Computed values

At the r2SCAN level, triclinic BaSr6PbBe4Ti7O26 in P1 shows a ρ_calc of 5.27 g/cm³, a formation energy ΔE_cp relative to the most competing phases of 48 meV/atom and a cohesive energy (E_coh) of 6.27 eV per atom. According to r2SCAN + spin-orbit coupling, negative charge carriers (e⁻) in cubic HoNiBi in F-43m (remark: The undoped crystal's own electrons and holes change the coefficient by 10 μV/K or more up to 10¹⁸ per cm³ at 300 K, up to 10²⁰ at 600 K and up to 10²⁰ at 900 K, and the second set's often at heavier doping and lower temperature too. Those values hang on the gap, and on giving electrons and holes the same relaxation time. In the DFT code and without spin-orbit coupling, HSE06 gives these bands a gap of 0.30 eV) has a Seebeck coefficient (1e+18 cm⁻³ doping, 300 K) of -404 uV/K, a Seebeck coefficient (1e+19 cm⁻³ doping, 300 K) of -413 uV/K, a Seebeck coefficient (1e+20 cm⁻³ doping, 300 K) of -219 uV/K and a Seebeck coefficient (1e+21 cm⁻³ doping, 300 K) of -59 uV/K. At the r2SCAN with HSE06 band edges level, a vacant gallium site in monoclinic ordered In1.75Ga0.25O3 in C2/c shows an ε(2+/+) − E_v of 0.80 eV and an E_c − ε(2+/+) of 1.86 eV. At the r2SCAN level, rhombohedral Ni4P3S5 in R3 shows a compression modulus of 108 GPa.